Computed values

| crystal | space group | theory | result |
|---|---|---|---|
| Al3InO6 | Pbca, no. 61 | r²SCAN | conventional cell volume 864.8 Å³; number of atoms in the cell 80; volume per atom 10.81 Å³ |
| AgCuSn | P3m1 | PBE | conventional cell volume 56.93 Å³; number of atoms in the cell 3; volume per atom 18.98 Å³ |
| Pt2RhZn6 | C2/m, no. 12 | r²SCAN | conventional cell volume (18 atoms) 251.3 Å³ |
| Cu2Mg3Pt | P4/mmm, no. 123 | PBEsol | conventional cell volume (Z = 1) 90.94 Å³; volume per atom 15.16 Å³ |
| Cu8Zr | I4/mmm, no. 139 | PBEsol | conventional cell volume 227.3 Å³; number of formula units Z 2 |
| O3RbTe | R3m, no. 160 | r²SCAN | conventional cell volume (hexagonal axes, Z = 6) 441.3 Å³ |
| Nb2NiP | P21/m | r²SCAN | conventional cell volume 115.6 Å³; number of atoms in the cell 8 |
| zinc blende GaP | F-43m, no. 216 | PBEsol | conventional cell volume 165.0 Å³; number of formula units Z 4 |
| Cu3Se2TaTe2 | F-43m, no. 216 | HSE06 | conventional cell volume (64 atoms) 1642 Å³; volume per atom 25.65 Å³ |
| SrRh4P3 | P4/mmm | r²SCAN | conventional cell volume (8 atoms) 133.3 Å³ |
| Cu3F12NaRb4 | I4/mmm, no. 139 | r²SCAN | conventional cell volume (40 atoms) 564.4 Å³ |
| Cd16Hg15NiO16Se16 | P1, no. 1 | r²SCAN | conventional cell volume (Z = 1) 1361 Å³ |
| CoMo2Na2O8 | P-1, no. 2 | PBE+U | conventional cell volume (Z = 1) 160.8 Å³ |
| AsNiY | P-6m2, no. 187 | HSE06 | conventional cell volume (Z = 1) 54.31 Å³ |
| C5Hf2Nb2Ta | C2/m, no. 12 | PET-OMat-S (machine-learned potential) | conventional cell volume (Z = 2) 235.5 Å³; volume per atom 11.77 Å³ |
| CSnTi3 | Cmcm, no. 63 | r²SCAN | conventional cell volume 308.4 Å³; number of formula units Z 4; volume per atom 15.42 Å³ |
| DyGaPt | Pnma, no. 62 | r²SCAN | conventional cell volume 231.5 Å³; number of atoms in the cell 12 |
| CaMgO8Ti4 | Amm2, no. 38 | HISS | conventional cell volume 285.1 Å³; number of formula units Z 2 |
| MgRh6SiAs3 | P-6m2 | r²SCAN | conventional cell volume 163.1 Å³; number of atoms in the cell 11 |
| Al20LaTi2 | Fd-3m, no. 227 | optB86b-vdW | conventional cell volume 3187 Å³; number of atoms in the cell 184; volume per atom 17.32 Å³ |
| Br4Li2Sr | C2/m, no. 12 | r²SCAN | conventional cell volume 434.6 Å³; number of atoms in the cell 14 |
| Al4GaSb5 | Imm2, no. 44 | MACE-MPA-0 (machine-learned potential) | conventional cell volume 597.7 Å³; number of formula units Z 2; volume per atom 29.89 Å³ |
| AlIn3N2P2 | Cm, no. 8 | PBE | conventional cell volume 622.9 Å³; number of formula units Z 4; volume per atom 19.46 Å³ |
| Mg3S2Se | P31m, no. 157 | PBEsol | conventional cell volume (12 atoms) 283.9 Å³ |
| BiNiAtO6 | P-31c | r2SCAN+U | conventional cell volume 243.7 Å³; number of atoms in the cell 18 |
| AlAsO6Zn2 | Pmn2_1, no. 31 | r2SCAN+rVV10 | conventional cell volume (Z = 8) 821.6 Å³; volume per atom 10.27 Å³ |
| bytízite (Cu3SbSe3) | - | rVV10 | conventional cell volume (28 atoms) 610.1 Å³ |
| GaMg3O6Sc | R3m, no. 160 | SevenNet-l3i5 (machine-learned potential) | conventional cell volume (hexagonal axes) 391.3 Å³; number of atoms in the cell 33; volume per atom 11.86 Å³ |
| Zn2LaBiO6 | R-3 | MACE-MPA-0+D3(BJ) (machine-learned potential) | conventional cell volume (hexagonal axes) 434.6 Å³; number of atoms in the cell 30 |
| CoTa2 | I4/mcm, no. 140 | PET-OMAD-S (machine-learned potential) | conventional cell volume (Z = 4) 180.7 Å³; volume per atom 15.06 Å³ |
| OTl2 | R-3m, no. 166 | r²SCAN | conventional cell volume (hexagonal axes) 214.4 Å³; number of formula units Z 3 |
| CCaO3 | P2_1, no. 4 | r²SCAN | conventional cell volume (10 atoms) 118.7 Å³ |